Ba₆RhAs₂I₃ in C2/m by r2SCAN+rVV10 shifted to the HSE06 gap => refractive index along c* at a wavelength of 589 nm 3.34, refractive index along the a axis at 589 nm 3.74, refractive index for 589 nm light polarised parallel to the b-axis 3.76
ErAcO₃ (erbium actinium oxide) in Pnma by r2SCAN shifted to the HSE06 gap => refractive index along the a axis at 589 nm 2.02, refractive index for 589 nm light polarised parallel to the b-axis 2.00, nc(589 nm) 2.03